{"formula": "Ga2MgSeS2Te", "sg": "P1", "xc": "PET-OMat-S (machine-learned potential)", "unit cell volume [Å³]": 184.0, "number of formula units Z": 1}
{"formula": "Pd3PtNi4Ge2Ti2", "sg": "I4mm", "xc": "MACE-MPA-0 (machine-learned potential)", "unit cell volume (24 atoms) [Å³]": 341.5}
{"formula": "Sc-Mn-Ga compound Sc6Mn2Ga", "sg": "Immm", "xc": "r2SCAN meta-GGA", "unit cell volume [Å³]": 754.2, "number of formula units Z": 4, "volume per atom [Å³]": 20.95}
{"formula": "SrCu2Al2O6", "sg": "I4/mcm", "xc": "WC", "unit cell volume (44 atoms) [Å³]": 592.0}
{"formula": "Mg5Sn2O7", "sg": "C2/m", "xc": "SevenNet-0 (machine-learned potential)", "unit cell volume [Å³]": 362.3, "number of formula units Z": 2, "volume per atom [Å³]": 12.94}
{"formula": "copper cadmium fluoride (CuCdF4)", "sg": "I4/mcm", "xc": "r2SCAN meta-GGA", "unit cell volume [Å³]": 292.1, "number of formula units Z": 4}
{"formula": "berthierite (FeSb2S4)", "sg": "Pnma", "xc": "DFT (PBEsol)", "unit cell volume [Å³]": 529.5, "number of formula units Z": 4, "volume per atom [Å³]": 18.91}
{"formula": "Cd-Pr compound Cd3Pr", "sg": "Fm-3m", "xc": "SCAN", "remark": "not the ground state", "unit cell volume [Å³]": 380.5, "number of atoms in the cell": 16}
{"formula": "wurtzite InSb", "sg": "P63mc", "xc": "DFT (PBEsol)", "unit cell volume [Å³]": 138.6, "number of formula units Z": 2}
{"formula": "Hf2PtPd", "sg": "Cmmm", "xc": "DFT (PBEsol)", "remark": "doubtful: it relaxed to a cell whose proportions differ from the given one's by over 8%", "unit cell volume [Å³]": 141.6, "number of formula units Z": 2}
{"formula": "TiMoCo", "sg": "Ima2", "xc": "DFT-LDA", "unit cell volume [Å³]": 160.7, "number of atoms in the cell": 12}
{"formula": "calcium aluminum telluride (CaAl2Te4)", "sg": "R-3m", "xc": "r2SCAN+rVV10", "unit cell volume (hexagonal axes, Z = 3) [Å³]": 689.9}
{"formula": "magnesium aluminate", "sg": "Imma", "xc": "rigid-ion Morse (force field)", "unit cell volume [Å³]": 255.3, "number of formula units Z": 4, "volume per atom [Å³]": 9.117}
{"formula": "L12 TiPt3", "sg": "Pm-3m", "xc": "r2SCAN meta-GGA", "unit cell volume (Z = 1) [Å³]": 60.45}
{"formula": "Ir3Pt", "sg": "R-3m", "xc": "DFT (PBEsol)", "unit cell volume (hexagonal axes) [Å³]": 171.7, "number of atoms in the cell": 12}
{"formula": "LiFe5O4F8", "sg": "Cmmm", "xc": "PBE+U", "unit cell volume [Å³]": 402.8, "number of formula units Z": 2}
{"formula": "Sr9Te2SeC9", "sg": "P-62m", "xc": "r2SCAN meta-GGA", "unit cell volume [Å³]": 500.7, "number of atoms in the cell": 21, "volume per atom [Å³]": 23.84}
{"formula": "silver lead uranium sulfide (AgPb2US5)", "sg": "Cmc21", "xc": "r2SCAN+rVV10", "unit cell volume (36 atoms) [Å³]": 885.2, "volume per atom [Å³]": 24.59}
{"formula": "CdGa4Sb4S", "sg": "R3m", "xc": "r2SCAN meta-GGA", "unit cell volume (hexagonal axes) [Å³]": 846.1, "number of atoms in the cell": 30}
{"formula": "Fe8Co2GaSn", "sg": "I4/mmm", "xc": "PET-OMat-S (machine-learned potential)", "unit cell volume [Å³]": 295.0, "number of atoms in the cell": 24}
{"formula": "barium copper oxide (Ba2CuO3)", "sg": "Immm", "xc": "r2SCAN meta-GGA", "unit cell volume (Z = 2) [Å³]": 204.3}
{"formula": "yttrium copper antimonide (YCu6Sb)", "sg": "P4/mmm", "xc": "HSE06 hybrid DFT", "unit cell volume [Å³]": 126.2, "number of formula units Z": 1}
{"formula": "Ru-Cu-Zn compound RuCuZn2", "sg": "P4/mmm", "xc": "DFT (PBEsol)", "unit cell volume (Z = 1) [Å³]": 51.14}
{"formula": "titanium ruthenium oxide (TiRu2O6)", "sg": "Pbcn", "xc": "r2SCAN meta-GGA", "unit cell volume (36 atoms) [Å³]": 374.0}